Formula  Space group  Method  Remark  E_form [eV per atom]
Y-114 (BaYCo4O7)  #9  r2SCAN+U  -  -2.05
Fe3Se  #63  optB88-vdW  doubtful: it includes the strain energy of another functional's geometry  0.16
NiCo2Ta  #119  r²SCAN  -  -0.15
GaMo2Ti  #40  r²SCAN  -  -0.27